Simulation summary

IrCuZn₂ in I4/mmm; DFT (r2SCAN); bare Drude plasma energy: 6.54 eV; smallest principal value of unscreened ħω_p: 5.57 eV; lowest volume plasmon energy E_p: 15.95 eV; Q_LSP (−ε′/ε″) at 633 nm: 0.50; solar absorptance of an opaque sample: 35 %; VLT (10 nm film): 26 %
NiRhB in C2/m; DFT (r2SCAN); bare Drude plasma energy: 4.18 eV; smallest principal value of unscreened ħω_p: 3.92 eV; lowest volume plasmon energy E_p: 22.44 eV; Q_LSP (−ε′/ε″) at 633 nm: 0.15; solar absorptance of an opaque sample: 38 %; VLT (10 nm film): 27 %
LaAuBi2 in P4/nmm; r2SCAN+rVV10; bare Drude plasma energy: 4.45 eV; smallest principal value of unscreened ħω_p: 2.68 eV; lowest volume plasmon energy E_p: 12.14 eV; Q_LSP (−ε′/ε″) at 633 nm: 0.14; solar absorptance of an opaque sample: 39 %; VLT (10 nm film): 20 %
V₆Mo₅Al in Immm; DFT (r2SCAN); bare Drude plasma energy: 4.15 eV; smallest principal value of unscreened ħω_p: 3.88 eV; lowest volume plasmon energy E_p: 12.97 eV; Q_LSP (−ε′/ε″) at 633 nm: 0.16; solar absorptance of an opaque sample: 34 %; VLT (10 nm film): 16 %
Mg₂Cu₆P₅ in I4/mmm; DFT (r2SCAN); bare Drude plasma energy: 3.69 eV; smallest principal value of unscreened ħω_p: 3.24 eV; lowest volume plasmon energy E_p: 18.39 eV; solar absorptance of an opaque sample: 57 %; VLT (10 nm film): 31 %; width of the hyperbolic frequency range: 0.00 eV
ScMo4 in I4/m; DFT (r2SCAN); bare Drude plasma energy: 5.18 eV; smallest principal value of unscreened ħω_p: 4.94 eV; lowest volume plasmon energy E_p: 10.94 eV; Q_LSP (−ε′/ε″) at 633 nm: 0.06; solar absorptance of an opaque sample: 36 %; VLT (10 nm film): 15 %
Tb in Im-3m; DFT (r2SCAN); bare Drude plasma energy: 4.76 eV; lowest volume plasmon energy E_p: 12.61 eV; solar absorptance of an opaque sample: 44 %; VLT (10 nm film): 32 %; average imaginary part of the interband relative permittivity (800–2500 nm): 14
BaMg₄Pd₂ in P4₂/mnm; DFT (r2SCAN); bare Drude plasma energy: 4.43 eV; smallest principal value of unscreened ħω_p: 4.03 eV; lowest volume plasmon energy E_p: 8.52 eV; Q_LSP (−ε′/ε″) at 633 nm: 0.72; solar absorptance of an opaque sample: 33 %; VLT (10 nm film): 35 %
La₂Pd₃Ga in Fmmm; DFT (r2SCAN); bare Drude plasma energy: 3.34 eV; smallest principal value of unscreened ħω_p: 3.04 eV; lowest volume plasmon energy E_p: 10.97 eV; Q_LSP (−ε′/ε″) at 633 nm: 0.19; solar absorptance of an opaque sample: 42 %; VLT (10 nm film): 36 %
Mg₂ZnAl in Cm; DFT (r2SCAN); bare Drude plasma energy: 8.39 eV; smallest principal value of unscreened ħω_p: 7.58 eV; lowest volume plasmon energy E_p: 12.60 eV; Q_LSP (−ε′/ε″) at 633 nm: 1.9; solar absorptance of an opaque sample: 13 %; VLT (10 nm film): 15 %
AgAuZn₄ in F4̄3m; DFT (r2SCAN); bare Drude plasma energy: 5.98 eV; lowest volume plasmon energy E_p: 10.19 eV; Q_LSP (−ε′/ε″) at 633 nm: 0.09; solar absorptance of an opaque sample: 31 %; VLT (10 nm film): 10 %; average imaginary part of the interband relative permittivity (800–2500 nm): 37
BaRhIrZn in R3m; DFT (r2SCAN); bare Drude plasma energy: 3.61 eV; smallest principal value of unscreened ħω_p: 1.84 eV; lowest volume plasmon energy E_p: 10.00 eV; solar absorptance of an opaque sample: 50 %; VLT (10 nm film): 31 %; width of the hyperbolic frequency range: 0.00 eV